Simulation summary

Calculations on InHg2LiS4 [I-42m, tetragonal] with DFT-HSE06 yield a computed minimum direct energy gap of 1.77 eV, a computed electronic band gap E_g with SOC included of 1.76 eV, a calculated density of 5.55 g/cm3 and an E_compound − E_competing phases of 2 meV per atom.